Q: What does r2SCAN give for FK$_3$O$_4$Ru in I4/mcm, tetragonal?
A: The cell volume is 625.3 Å³ and the number of formula units Z is 4.

Q: What does r2SCAN give for CoFeH$_2$Mn$_2$O$_8$ in Pm, monoclinic?
A: The cell volume (14 atoms) is 115.4 Å³.

Task: estimate the r2SCAN result for Al$_2$Ga$_3$InP$_6$ in C2, monoclinic.
Answer: cell volume (Z = 2) 508.7 Å³ and volume per atom 21.20 Å³

Task: estimate the AM05 result for AuCuSn$_8$ in C222, orthorhombic.
Answer: cell volume 480.4 Å³, number of formula units Z 2 and volume per atom 24.02 Å³

Q: What does HISS+SOC give for Al4As2PSb in I-4?
A: The cell volume is 375.5 Å³, the number of formula units Z is 2 and the volume per atom is 23.47 Å³.

Task: estimate the r2SCAN+D3(BJ) result for S$_2$Zr in R$\bar{3}$m, rhombohedral.
Answer: cell volume (hexagonal axes, Z = 3) 209.5 Å³

Q: What does r2SCAN give for Co$_3$Si in Pm$\bar{3}$m, cubic?
A: The cell volume is 43.51 Å³ and the number of atoms in the cell is 4.

Q: What does PET-OMat-S (machine-learned potential) give for Al$_4$AsP$_3$ in Pm$\bar{3}$m, cubic?
A: The cell volume is 135.7 Å³ and the number of formula units Z is 1.

Q: What does r2SCAN+rVV10 give for NOPZr$_2$ in P3m1, trigonal?
A: The cell volume is 71.65 Å³ and the number of formula units Z is 1.

Task: estimate the PBEsol result for phenacite-type Ge$_3$N$_4$.
Answer: cell volume 173.4 Å³, number of atoms in the cell 14 and volume per atom 12.39 Å³

Q: What does r2SCAN+rVV10 give for BiS$_2$ in C2/m, monoclinic?
A: The cell volume is 576.2 Å³ and the number of formula units Z is 8.

Task: estimate the PBEsol result for F$_3$H$_6$MnO$_3$ in R3m, rhombohedral (remark: doubtful).
Answer: cell volume (hexagonal axes, Z = 3) 386.2 Å³

Task: estimate the LDA result for HfPtRuSc in F$\bar{4}$3m, cubic.
Answer: cell volume 263.1 Å³ and number of formula units Z 4

Task: estimate the r2SCAN result for La2Co3NiSi4 in P-4m2.
Answer: cell volume 162.6 Å³, number of atoms in the cell 10 and volume per atom 16.26 Å³

Q: What does r2SCAN+rVV10 give for Br$_2$Cl$_5$Cu in P2$_1$/m, monoclinic?
A: The cell volume (16 atoms) is 437.3 Å³.

Q: What does PBEsol give for TaNbCN in P63mc?
A: The cell volume is 87.76 Å³ and the number of formula units Z is 2.